With r²SCAN+rVV10, we obtain for monoclinic Nb6C5(11-1) grown on cubic TiN(100) a W_sep of 1.91 J m⁻², a shortest distance across the interface of 2.18 Å and a CPD of 0.768 eV.

Calculations on tetragonal W5Si3(110) grown on orthorhombic K2PtS2(001) with r²SCAN+rVV10 (remark: this method failed a lab check: work of separation) yield a W_sep of 0.86 J m⁻².

Calculations on cubic TbHg(100) grown on cubic PbTiO3(100) with r²SCAN+rVV10 (remark: this method failed a lab check: work of separation) yield a W_sep of 3.58 J m⁻².

Calculations on cubic ScPt(110) grown on antifluorite Na2O(110), fit 4 with r²SCAN+rVV10 (remark: this method failed a lab check: work of separation) yield a W_sep of 1.74 J m⁻².

With r²SCAN+rVV10, we obtain for tetragonal Mo5Si3(110) grown on D0a TaNi3(100) a W_sep of 4.55 J m⁻², a shortest distance across the interface of 2.27 Å and a CPD of -0.49 eV.

With r²SCAN+rVV10, we obtain for I41/a BaAu2O4(101) on C2/m Y2Si2O7(110) a W_sep of 0.97 J m⁻², a shortest distance across the interface of 2.01 Å and a dipole potential step across the interface of -2.13 eV.

With r²SCAN+rVV10, we obtain for orthorhombic NiGe(101) grown on TiO2(101) [I41/amd] (remark: this method failed a lab check: work of separation) a W_sep of 0.85 J m⁻².

With r²SCAN+rVV10, we obtain for chalcopyrite AgGaTe2(110) grown on orthorhombic FeSe2(001) a W_sep of 0.684 J m⁻², a shortest distance across the interface of 2.42 Å and a dipole potential step across the interface of -0.189 eV.

With r²SCAN+rVV10, we obtain for orthorhombic Sr2Sn(100) grown on cubic Cs2SnCl6(100) a W_sep of 0.35 J m⁻², a shortest distance across the interface of 2.76 Å and a dipole potential step across the interface of -1.44 eV.

Calculations on tetragonal CuInSe2(110) grown on tetragonal ZnSnAs2(110) with r²SCAN+rVV10 yield a W_sep of 1.32 J m⁻², a shortest distance across the interface of 2.35 Å and a dipole potential step across the interface of 0.0753 eV.

Calculations on δ-NbN(100) grown on triclinic In4Sn3O12(01-1) with r²SCAN+rVV10 (remark: this method failed a lab check: work of separation) yield a W_sep of 2.47 J m⁻².

Calculations on monoclinic PbTi3O7(100) grown on cubic GeTe(110) with r²SCAN+rVV10 yield a W_sep of 0.244 J m⁻², a shortest distance across the interface of 3.38 Å and a dipole potential step across the interface of 0.00682 eV.